Calculated properties

We ran PET-MAD-S 1.6 (machine-learned potential) on HfZrRu2N4 (P2/m) and found that its unit cell volume is 84.56 Å³, its number of atoms in the cell is 8 and its volume per atom is 10.57 Å³. We ran MACE-MPA-0 (machine-learned potential) on MgBi2ZrO6 (R-3, No. 148) and found that its unit cell volume (hexagonal axes, 30 atoms) is 428.4 Å³. We ran GGA-PBE on ordered Cs0.5Na0.5HO (Pm, No. 6) and found that its unit cell volume (6 atoms) is 114.0 Å³. We ran Stillinger-Weber (force field) on sphalerite-type cadmium selenide and found that its unit cell volume is 221.4 Å³ and its number of formula units Z is 4. We ran BEEF-vdW on PbIn2O4 (Fd-3m, No. 227) and found that its unit cell volume (56 atoms) is 898.7 Å³ and its volume per atom is 16.05 Å³. When Ni2Ag3Al3 (P4mm, No. 99) is calculated with r²SCAN, the unit cell volume is 116.0 Å³, the number of atoms in the cell is 8 and the volume per atom is 14.50 Å³. We ran PET-OMAD-S+D3(BJ) (machine-learned potential) on normal spinel magnesium orthostannate and found that its unit cell volume (56 atoms) is 620.3 Å³. We ran r²SCAN on Ba6Sr2CaZn3 (Cmm2, No. 35) and found that its unit cell volume is 1091 Å³ and its number of formula units Z is 2. We ran vdW-DF-cx on PtNi2Cu2Al5 (P4mm, No. 99) and found that its unit cell volume is 128.3 Å³, its number of atoms in the cell is 10 and its volume per atom is 12.83 Å³. When Cu2Sn3 (P-3m1, No. 164) is calculated with r²SCAN, the unit cell volume (Z = 1) is 105.4 Å³ and the volume per atom is 21.08 Å³. We ran r²SCAN on calcium thorium phosphate (Pc, No. 7) and found that its unit cell volume (24 atoms) is 290.4 Å³. When TlAlPAs (I4_1md, No. 109) is calculated with PET-OMat-S (machine-learned potential), the unit cell volume is 341.6 Å³ and the number of atoms in the cell is 16.